compound; symmetry; method; total magnetic moment [μB per formula unit]
Hf3Te2; I4/mmm, tetragonal; r²SCAN+D4; 0.00